Simulation summary

We ran r²SCAN+rVV10 on C2H6O in Pc and found that its mean phonon frequency ⟨ω⟩ for C atoms is 751 cm-1, its mean phonon frequency ⟨ω⟩ for H atoms is 1669 cm-1 and its mean phonon frequency ⟨ω⟩ for O atoms is 446 cm-1.
When YBiSe3 in R3m is calculated with r²SCAN+rVV10, the mean phonon frequency ⟨ω⟩ for Y atoms is 144 cm-1, the mean phonon frequency ⟨ω⟩ for Bi atoms is 76 cm-1 and the mean phonon frequency ⟨ω⟩ for Se atoms is 130 cm-1.
We ran r²SCAN on Ag4(SO4)Te in P213 and found that its mean phonon frequency ⟨ω⟩ for Ag atoms is 87 cm-1, its mean phonon frequency ⟨ω⟩ for Te atoms is 109 cm-1, its mean phonon frequency ⟨ω⟩ for S atoms is 648 cm-1 and its mean phonon frequency ⟨ω⟩ for O atoms is 469 cm-1.
When BiFePtO6 in P-31c is calculated with r²SCAN+U, the average phonon frequency ⟨ω⟩ is 348 cm-1, the Debye temperature from the mean lattice vibrational frequency is 667 K, the largest phonon band gap is 68 cm-1, the energy of zero-point lattice vibrations is 64.7 meV/atom and the specific heat cv at 298 K is 0.312 J/g·K.
When CoMnSeO6 in C2/c is calculated with r²SCAN+U, the average phonon frequency ⟨ω⟩ is 439 cm-1, the Debye temperature from the mean lattice vibrational frequency is 842 K, the energy of zero-point lattice vibrations is 81.6 meV/atom and the specific heat cv at 298 K is 0.534 J/g·K.
We ran r²SCAN on Sr4Ti3O10 in I4/mmm and found that its mean phonon frequency ⟨ω⟩ for Sr atoms is 132 cm-1, its mean phonon frequency ⟨ω⟩ for Ti atoms is 307 cm-1 and its mean phonon frequency ⟨ω⟩ for O atoms is 383 cm-1.
We ran r²SCAN on B2 LaHg and found that its mean phonon frequency ⟨ω⟩ for La atoms is 77 cm-1 and its mean phonon frequency ⟨ω⟩ for Hg atoms is 49 cm-1.
We ran r²SCAN on SmVO4 in I41/amd and found that its mean phonon frequency ⟨ω⟩ for Sm atoms is 140 cm-1, its mean phonon frequency ⟨ω⟩ for V atoms is 431 cm-1 and its mean phonon frequency ⟨ω⟩ for O atoms is 429 cm-1.
We ran r²SCAN on C40 TaSi2 in P6422 and found that its mean phonon frequency ⟨ω⟩ for Ta atoms is 157 cm-1 and its mean phonon frequency ⟨ω⟩ for Si atoms is 312 cm-1.
When ordered Mg0.5Hg0.5Se in P3m1 is calculated with r²SCAN+rVV10, the mean phonon frequency ⟨ω⟩ for Mg atoms is 243 cm-1, the mean phonon frequency ⟨ω⟩ for Hg atoms is 59 cm-1 and the mean phonon frequency ⟨ω⟩ for Se atoms is 139 cm-1.
We ran r²SCAN+rVV10 on Ca6P3N in R-3 and found that its mean phonon frequency ⟨ω⟩ for Ca atoms is 184 cm-1, its mean phonon frequency ⟨ω⟩ for P atoms is 226 cm-1 and its mean phonon frequency ⟨ω⟩ for N atoms is 347 cm-1.
When Mg3TeO6 (magnesium orthotellurate) in R3 is calculated with r²SCAN, the mean phonon frequency ⟨ω⟩ for Mg atoms is 327 cm-1, the mean phonon frequency ⟨ω⟩ for Te atoms is 267 cm-1 and the mean phonon frequency ⟨ω⟩ for O atoms is 477 cm-1.
We ran r²SCAN on Sr2DyNbO6 in P21/c and found that its mean phonon frequency ⟨ω⟩ for Sr atoms is 129 cm-1, its mean phonon frequency ⟨ω⟩ for Dy atoms is 147 cm-1, its mean phonon frequency ⟨ω⟩ for Nb atoms is 251 cm-1 and its mean phonon frequency ⟨ω⟩ for O atoms is 383 cm-1.
When Al5C3N in P63/mmc is calculated with r²SCAN, the mean phonon frequency ⟨ω⟩ for Al atoms is 372 cm-1, the mean phonon frequency ⟨ω⟩ for C atoms is 625 cm-1 and the mean phonon frequency ⟨ω⟩ for N atoms is 593 cm-1.
When alpha-LiAlO2 in R-3m is calculated with r²SCAN, the mean phonon frequency ⟨ω⟩ for Li atoms is 377 cm-1, the mean phonon frequency ⟨ω⟩ for Al atoms is 445 cm-1 and the mean phonon frequency ⟨ω⟩ for O atoms is 507 cm-1.
We ran r²SCAN on SrAgScSe3 in P21/m and found that its mean phonon frequency ⟨ω⟩ for Ag atoms is 93 cm-1, its mean phonon frequency ⟨ω⟩ for Sr atoms is 101 cm-1, its mean phonon frequency ⟨ω⟩ for Sc atoms is 184 cm-1 and its mean phonon frequency ⟨ω⟩ for Se atoms is 133 cm-1.